| Crystal | Space group | System | Method | Result |
|---|---|---|---|---|
| Rb3CuSi4 | Pmmn, orthorhombic | - | r2SCAN+rVV10 | volume 30.0 A^3/atom |
| PbSe | Cmcm, orthorhombic | two-dimensional (2D) nanosheet, 2 layers | rev-vdW-DF2 | cleaving energy 0.44 J/m² |